Computed values

* CsTeSe₃ (space group P2₁/c, #14), As replacing Se, 4e site (0.45, 0.2, 0.58): r²SCAN+rVV10 with HSE06 band edges (remark: further charges may be stable) transition level above valence band (0/-1) 0.28 eV, transition level below conduction band (0/-1) 1.02 eV
* NpCl₃ (space group P6₃/m, #176): r2SCAN meta-GGA formation energy -2.5 eV per atom; vs observed: formation enthalpy = -904 kJ/mol (hexagonal, 298 K)
* Y₈PtAs₃Se₄ (space group R-3m, #166): r2SCAN meta-GGA hydrostatic bulk modulus 72.6 GPa
* Sc₆FeSn₂ (space group P-62m, #189): r2SCAN meta-GGA interband ε2 (0.5 eV) 43, interband ε2 (0.75 eV) 40, interband ε2 (1 eV) 38, interband ε2 (1.25 eV) 28, interband ε2 (1.5 eV) 24, interband ε2 (2 eV) 14
* Co3Ga (space group I4/mmm): r2SCAN meta-GGA magnetisation 1.24 T, spin polarisation at Fermi level -42 %
* Ba₈Pt₃P (space group R-3m, #166): r2SCAN meta-GGA formation energy -0.8 eV per atom
* Y6P2Se3S (space group C2/m): r2SCAN meta-GGA bulk modulus 86 GPa
* Bi₂GeS₄ (space group Pnma, #62): r²SCAN+rVV10 hole mass (along b) 0.65 m_e, hole mass (along c) 1.2 m_e, hole mass (along a) 1.8 m_e
* Ti2PdRh5 (space group I4/mmm): r2SCAN meta-GGA density 10.55 g/cm³, mean distance to the nearest neighbour 2.706 Å, lattice constant a 5.449 Å, lattice constant c 7.603 Å, mean distance from the Pd site to its 12 nearest neighbours 2.712 Å
* Sr₅Ge₃ (space group I4/mcm, #140), As replacing Ge (9-fold site), 1 in every 12 substituted: r²SCAN+SOC density of states within about 0.4 eV of the Fermi level 0.324 states/eV per atom
* Rb₂LiInAs₂ (space group Ibam, #72): r²SCAN+rVV10 electrons per atom (filled shells, Rb 4p) 6.0, band centre from the valence band top (filled shells, Rb 4p) -12.01 eV, electrons per atom (filled shells, In 5s) 1.0, band centre from the valence band top (filled shells, In 5s) -5.64 eV, electrons per atom (filled shells, In 5p) 1.8, electrons per atom (filled shells, As 4s) 1.7
* amorphous Zr66Al22Ti12 oxide: r²SCAN+rVV10 (remark: a learned potential made the glass) electronic dielectric constant 4.49, static dielectric constant 20.6